- ZrVSi2O7 in C2: r²SCAN+U compression modulus 158 GPa
- ordered Ge0.25Sn0.75S1.75Se0.25 in P3m1: rVV10 compression modulus 37 GPa
- Zr4Rh7Ge6 in Im-3m: r2SCAN meta-GGA compression modulus 188 GPa
- MnPt7Si2 in I4/mmm: r2SCAN meta-GGA compression modulus 224 GPa
- Sc3Mg in P4/mmm: r2SCAN meta-GGA compression modulus 52 GPa
- Ti2VAl in P4/mmm: r2SCAN meta-GGA compression modulus 126 GPa
- AgCuHgGeTe4 in I-4: r²SCAN+rVV10 compression modulus 50 GPa
- Mg3ZrIn4 in I4/mmm: r2SCAN meta-GGA compression modulus 62 GPa
- C24H24N4O4Si in P-1: r²SCAN+rVV10 compression modulus 13 GPa
- ZrRh4Zn2Si in P4/mmm: r2SCAN meta-GGA compression modulus 210 GPa
- Sc2CrMoN4 in Cc: r²SCAN+U compression modulus 229 GPa
- MgCu2SiTe4 in I-42m: DFT (PBEsol) compression modulus 54 GPa
- Cd2GaBiO6 in R3: r2SCAN meta-GGA compression modulus 154 GPa
- NHS2O4F2 in P2_1: r²SCAN+rVV10 compression modulus 15 GPa
- CuMoTeO6 in P2_12_12: r²SCAN+rVV10 compression modulus 66 GPa
- SnH3BrClF in Pnma: HSE06+D3(BJ) compression modulus 4 GPa